Q: What does DFT-r2SCAN give for Ir4Ni3Re2 [P4/mmm]?
A: The formation energy from the elements is -0.11 eV per atom.

Task: estimate the r2SCAN+rVV10 result for Sr5Cu6ThO12 [C2/m].
Answer: volume 13.1 A^3/atom